Simulation summary

| formula | space group | functional | remark | result |
|---|---|---|---|---|
| antifluorite Li2S | Fm-3m | r²SCAN+rVV10 | - | cell volume (12 atoms) 182.5 Å³ |
| MnTe | #225 | SevenNet-0 (machine-learned potential) | not the ground state | unit-cell volume (Z = 4) 191.2 Å³ |
| PdGaF7 | C2 | r²SCAN+rVV10 | - | unit cell volume (Z = 4) 414.7 Å³ |
| CuBS2 | #122 | MACE-MPA-0 (machine-learned potential) | - | unit-cell volume 228.9 Å³; number of formula units Z 4 |